Simulation summary

SevenNet-l3i5+D3(BJ) (machine-learned potential) run on In2N4ScY in P4mm, no. 99, +1% equibiaxial strain in (001) finished: lowest optical phonon frequency at Γ (imaginary shown as negative) = 102.6 cm⁻¹
r2SCAN meta-GGA run on ordered Ba0.75Ca0.25Se in P4/mmm, no. 123, ε_[110] = -1.5%, uniaxial finished: lowest optical phonon frequency at Γ (imaginary shown as negative) = 38.14 cm⁻¹, direction-averaged optical dielectric constant = 4.872, zero-frequency electronic refractive index (directional average) = 2.207
r²SCAN+D3(BJ) run on AsBGaN in P-6m2, no. 187, under 1 GPa finished: lowest optical phonon frequency at Γ (imaginary shown as negative) = 36.22 cm⁻¹
DFT (PBEsol) run on Al2B3N5 in I-4m2, no. 119, under 5 GPa finished: lowest optical phonon frequency at Γ (imaginary shown as negative) = 204.5 cm⁻¹
r2SCAN meta-GGA run on Se4Tl2Zn in I-42m, no. 121 finished: lowest optical phonon frequency at Γ (imaginary shown as negative) = 44.02 cm⁻¹, κl,avg (300 K) = 3.033 W/(m·K), lattice thermal conductivity κ⊥ (normal to c) at 300 K = 3.050 W/(m·K), c-axis lattice thermal conductivity at 300 K = 2.998 W/(m·K), average κL at 300 K (isotopically pure) = 3.057 W/(m·K)
SevenNet-0 (machine-learned potential) run on ZrAg5Ga in P4/mmm finished: lowest optical phonon frequency at Γ (imaginary shown as negative) = 67.18 cm⁻¹
PBEsol+D3(BJ) run on F2IK in P6_3/mmc, no. 194 finished: lowest optical phonon frequency at Γ (imaginary shown as negative) = -30.51 cm⁻¹
r2SCAN meta-GGA run on MgSe2 in Pnnm, no. 58, lattice parameters set to MgTe2 values finished: lowest optical phonon frequency at Γ (imaginary shown as negative) = -25.36 cm⁻¹
EAM (force field) run on MoSi2-type PdZr2 in I4/mmm, no. 139, applied [110]–[001] shear of +1.5% finished: lowest optical phonon frequency at Γ (imaginary shown as negative) = 143.1 cm⁻¹
DFT (PBEsol) run on AlGaSc in P6_3/mmc, no. 194 finished: lowest optical phonon frequency at Γ (imaginary shown as negative) = 61.78 cm⁻¹
DFT (PBEsol) run on cadmium silicon arsenide in P-4m2, no. 115 finished: lowest optical phonon frequency at Γ (imaginary shown as negative) = 44.09 cm⁻¹, κl,avg (300 K) = 7.686 W/(m·K), lattice thermal conductivity κ⊥ (normal to c) at 300 K = 8.814 W/(m·K), c-axis lattice thermal conductivity at 300 K = 5.429 W/(m·K), average κL at 300 K (isotopically pure) = 7.827 W/(m·K)
DFT (PBEsol) run on Ag2NbZr3 in P4/mmm, no. 123 finished: lowest optical phonon frequency at Γ (imaginary shown as negative) = 72.96 cm⁻¹, ab-plane electron-phonon resistivity at 300 K = 42.71 uOhm cm, ρc (phonon-limited, 300 K) = 70.23 uOhm cm, electron-phonon mass enhancement parameter λ = 0.757, mean free path le of conduction electrons at 300 K = 2.480 nm